Computed values

According to r²SCAN, a F atom occupying a N lattice site neighboring H in an interstitial position in wurtzite GaN has a metastable triple donor level (+3/+2) above Ev of 1.54 eV.

At the r²SCAN level, Ca3Bi2O6 (P21/c) shows an atomic volume of 17.1 Å³/atom.

According to r²SCAN, a S atom occupying an As lattice site (8-fold site) in potassium cadmium arsenide (KCd4As3) (No. 166) (1 in every 12 substituted) has an average DOS within approximately ±0.4 eV of the Fermi level of 0.111 states/eV per atom.

According to PET-OMat-S (machine-learned potential), copper hafnium silicide (Cu2Hf3Si4) (No. 12) has a compression modulus of 148 GPa.

At the r²SCAN level, yttrium rhodium iridium germanide (YRhIrGe2) (No. 119) shows an ε2^inter(0.5 eV) of 34, an ε2^inter(0.75 eV) of 34, an ε2^inter(1 eV) of 25, an ε2^inter(1.25 eV) of 22, an ε2^inter(1.5 eV) of 18 and an ε2^inter(2 eV) of 15.

According to r²SCAN, interstitial Na diffusion in diamond-cubic Si (1+ charge state) has a ΔEm for three-dimensional migration of 1.20 eV.

According to HSE06, HgAsP (P41212) has a theoretical direct band gap of 1.03 eV.

At the HSE06 level, Ti8N4O (P-4m2) shows an average DOS within approximately ±0.4 eV of the Fermi level of 0.433 states/eV per atom.